## silver scandium gallium selenide Ag2ScGaSe4 (I-4, #82)
r²SCAN+rVV10 results
cell volume V (Z = 2): 413.4 Å³
volume per atom: 25.84 Å³

## orthorhombic LaScO3 (Pnma)
r²SCAN+SOC results
cell volume V (20 atoms): 266.5 Å³

## TaPt (Cmcm)
EAM (force field) results
cell volume V: 136.3 Å³
number of atoms in the cell: 8
volume per atom: 17.03 Å³

## chromium arsenide CrAs (Pnma, #62)
rVV10 results
cell volume V: 127.8 Å³
number of formula units Z: 4
volume per atom: 15.98 Å³

## RhPt2Zn intermetallic (C2/m, #12)
r²SCAN+rVV10+SOC results
cell volume V: 113.4 Å³
number of formula units Z: 2

## Pt (R-3m, #166)
HSE06 results
cell volume V (hexagonal axes, 9 atoms): 137.0 Å³

## cadmium mercury telluride Cd3HgTe4 (Cm, #8)
PBEsol results
cell volume V: 549.4 Å³
number of atoms in the cell: 16
volume per atom: 34.34 Å³

## FeIr4 intermetallic (I4/m, #87)
r2SCAN results
cell volume V (Z = 2): 138.6 Å³
volume per atom: 13.86 Å³